DFT results

orthorhombic Mg5Se4S (Immm, orthorhombic) by diffusion Monte Carlo on cohesion (with LDA's fixed nodes) → diffusion Monte Carlo cohesive energy 3.62 eV atom⁻¹
chalcopyrite MgSiAs2 (I-42d, tetragonal) by diffusion Monte Carlo on cohesion (with LDA's fixed nodes) → diffusion Monte Carlo cohesive energy 3.42 eV atom⁻¹
monoclinic ScPS4 (C2/m, monoclinic) by diffusion Monte Carlo on cohesion (with LDA's fixed nodes) → diffusion Monte Carlo cohesive energy 4.21 eV atom⁻¹